Task: estimate the r2SCAN result for La2Cu4AuGa3 in P-4m2.
Answer: nearest neighbours (Cu–Ga) 2.42 Å, nearest neighbours (Cu–Au) 2.55 Å and nearest neighbours (La–Cu) 3.27 Å